formula & space group & case & functional & remark & result \\
\hline
Be3Ge2O7 & P21 & - & r2SCAN & - & net spin moment 0.0 μB/atom \\
orthorhombic Ni$_{4}$Bi$_{3}$ & Cmcm & - & r2SCAN, intrinsic part, bands filled at 300 K & - & r2SCAN SHC 208 ħ/e S/cm; SHC for spin along the spin-current direction (r2SCAN) 117 ħ/e S/cm \\
monoclinic LuOF & P2$_{1}$/c & - & r2SCAN & - & energy above the ground-state hull 0.0 meV/atom; cohesive energy per atom 6.83 eV atom⁻¹; density 8.74 g/cm^3 \\
orthorhombic Ti$_{5}$H$_{6}$ & Immm & - & r2SCAN & - & real permittivity ε′ at 633 nm 1.9; ε″(633 nm) 18 \\
CaNi4O6 & Cmcm & - & r2SCAN+rVV10 & - & width of the energy window where the principal components of Re ε differ in sign 0.00 eV; chroma in the L*a*b* color space 6; L* 60; a* (CIE 1976 L*a*b*) -1; color coordinate b* -6; flat-surface absorptance averaged over the solar spectrum 70 % \\
tetragonal Sr$_{2}$TaVO$_{6}$ & I4/m & - & r2SCAN+U & - & pressure derivative of the band gap -13.3 meV/GPa; computed V(dE_g/dV) 2.29 eV; computed a$_{V}$ (lowest direct gap) 1.72 eV; logarithmic derivative of the magnetic moment with respect to volume 0.30; K 173 GPa \\
monoclinic Sr$_{8}$PtSi$_{2}$O$_{14}$ & C2 & valence-band holes & HSE06 + spin-orbit coupling & The holes are so heavy that they may hop rather than move in bands, which the calculation assumes & absolute Seebeck coefficient S(T = 900 K) at doping level N = 1e+18 cm⁻³ 744 uV/K; absolute Seebeck coefficient S(T = 900 K) at doping level N = 1e+19 cm⁻³ 545 uV/K; absolute Seebeck coefficient S(T = 900 K) at doping level N = 1e+20 cm⁻³ 345 uV/K; absolute Seebeck coefficient S(T = 900 K) at doping level N = 1e+21 cm⁻³ 132 uV/K \\
trigonal Fe$_{2}$Rh$_{3}$Ge & P$\bar{3}$m1 & keeping the Fe$_{2}$Co$_{3}$Ge lattice & PBEsol+DMFT & - & largest long-lived d-shell local moment in the paramagnetic state 2.640 μB; max. d-shell μ$_{inst}$ 2.819 μB \\
monoclinic Pb$_{3}$GeO$_{5}$(101) slab & P2$_{1}$ & - & r2SCAN+rVV10 & - & surface formation energy 0.5 J m⁻² \\
tetragonal Zr$_{6}$TiNb & I4/mmm & - & r2SCAN & - & Drude plasma frequency 3.91 eV; root-mean-square Fermi velocity 3.03 ×10⁵ m/s; ρλ 10.7 ×10⁻¹⁶ Ω m²; ħω_p,min 2.79 eV; maximum plasma energy ħω_p 4.36 eV; product of resistivity and electron mean free path along the most favourable axis 8.53 ×10⁻¹⁶ Ω m² \\
orthorhombic V$_{2}$Ni$_{2}$Ga & Cmmm & - & r2SCAN & - & C$_{11}$ 316 GPa; C$_{12}$ 135 GPa; C$_{13}$ 88.1 GPa; C$_{22}$ 344 GPa; C$_{23}$ 54.7 GPa; C$_{33}$ 297 GPa \\
hexagonal CaNi$_{3}$AlB & P6/mmm & - & r2SCAN & - & N(E$_{F}$) 0.41 per eV per atom \\
tetragonal Mg$_{4}$CuGa & I422 & (110) plane strained biaxially by +1.6% & r2SCAN & doubtful & total energy per atom referenced to zero strain 3.102 meV/atom \\
orthorhombic NbPd$_{4}$Pt & Cmmm & - & r2SCAN & metallic, and in good metals electrons carry most of the heat & ratio of bulk to shear moduli (K/G) 2.55; longitudinal wave velocity 4.93 km s⁻¹; v$_{t}$ 2.50 km s⁻¹; mean sound velocity v$_{m}$ 2.80 km s⁻¹; θ$_{Debye}$ 336 K; minimum lattice thermal conductivity κ$_{min}$ 0.90 W/m-K \\
hexagonal Hf$_{2}$ScN & P6$_{3}$/mmc & -1.2% uniaxial strain parallel to [11$\bar{2}$0] & PBEsol & - & lowest optical phonon frequency at Γ (imaginary shown as negative) 36.58 cm-1 \\
Ba4Ga2O7 & P21/c & Er on Ba's site, site 4e at 0.25 0.21 0.96, in the growth that favours it most & r2SCAN with HSE06 band edges & - & formation energy for E$_{F}$ in the middle of the band gap 0.15 eV \\
double perovskite Ba$_{2}$DyNbO$_{6}$ & - & valence-band holes & r2SCAN + spin-orbit coupling & - & highest power factor normalised by the relaxation time at room temperature 35 ×10¹⁰ W/(m K² s); highest power factor normalised by the relaxation time at 600 K 63 ×10¹⁰ W/(m K² s); highest power factor normalised by the relaxation time at 900 K 77 ×10¹⁰ W/(m K² s) \\
hexagonal NbS$_{2}$ & P$\bar{6}$m2 & - & HSE06 & - & largest unsigned sphere-projected magnetic moment among niobium sites 0.50 μB \\
TiSi2(010) [Cmcm] on BaSnF6(11-20) [R-3] & - & - & r2SCAN+rVV10 with HSE06 band edges & this method failed a lab check: a barrier's change between two metals on one substrate & n-type Schottky barrier 0.844 eV; p-type Schottky barrier 6.91 eV \\
tetragonal La$_{2}$NiCu$_{3}$Sb$_{4}$ & P$\bar{4}$m2 & - & r2SCAN & - & absorptive part of the interband relative permittivity at 0.5 eV 35; absorptive part of the interband relative permittivity at 0.75 eV 31; absorptive part of the interband relative permittivity at 1 eV 22; absorptive part of the interband relative permittivity at 1.25 eV 23; absorptive part of the interband relative permittivity at 1.5 eV 26; absorptive part of the interband relative permittivity at 2 eV 19 \\
SnAg2SbS4 & Pmn21, no. 31 & - & r2SCAN+rVV10 & - & mean Bader atomic volume of silver 18.2 Å^3; mean Bader atomic volume of tin 18.9 Å^3; mean Bader atomic volume of antimony 20.0 Å^3; mean Bader atomic volume of sulfur 22.8 Å^3 \\
V6CN3 & R3 & - & r2SCAN & - & spectral width of the indefinite-permittivity range 0.00 eV; absorptive part ε$_{2}$ of the interband dielectric function averaged from 800 to 2500 nm 53 \\
monoclinic Sc$_{6}$Ge$_{2}$P$_{3}$Se & C2/m & - & r2SCAN & - & atomic volume 20 Å³/atom \\
trigonal MgYAg$_{2}$Si$_{2}$ & P$\bar{3}$m1 & - & PBEsol & - & DOS within ~0.2 eV of E$_{F}$ 0.313 states/eV per atom; G$_{Hill}$ 46.49 GPa; aggregate Young's modulus Y (VRH) 119.4 GPa; elastic stiffness constant C$_{11}$ 194.8 GPa; elastic stiffness constant C$_{12}$ 75.84 GPa; elastic stiffness constant C$_{13}$ 50.40 GPa \\